First-principles data

[HSE06 with spin–orbit coupling] Ca1 Cu2 S2 (P-3m1, trigonal), hole carriers: peak τ-scaled power factor σS²/τ at room temperature = 14 ×10¹⁰ W/(m K² s), peak τ-scaled power factor σS²/τ at 600 K = 38 ×10¹⁰ W/(m K² s), peak τ-scaled power factor σS²/τ at 900 K = 66 ×10¹⁰ W/(m K² s)
[r²SCAN with spin–orbit coupling] Be1 F4 H4 Li1 N1 (Pna21, orthorhombic), hole carriers (remark: The holes are so heavy that they may hop rather than move in bands, which the calculation assumes): peak τ-scaled power factor σS²/τ at room temperature = 5.4 ×10¹⁰ W/(m K² s), peak τ-scaled power factor σS²/τ at 600 K = 5.1 ×10¹⁰ W/(m K² s), peak τ-scaled power factor σS²/τ at 900 K = 4.2 ×10¹⁰ W/(m K² s)
[r²SCAN with spin–orbit coupling] Ba1 S4 Y2 (Pnma, orthorhombic), hole carriers: peak τ-scaled power factor σS²/τ at room temperature = 4.9 ×10¹⁰ W/(m K² s), peak τ-scaled power factor σS²/τ at 600 K = 13 ×10¹⁰ W/(m K² s), peak τ-scaled power factor σS²/τ at 900 K = 21 ×10¹⁰ W/(m K² s)
[HSE06 with spin–orbit coupling] Ba3 O6 W1 (C2/m, monoclinic), hole carriers: peak relaxation-time-normalized power factor at room temperature with S at least 100 μV K⁻¹ in absolute value = 5.7 ×10¹⁰ W/(m K² s)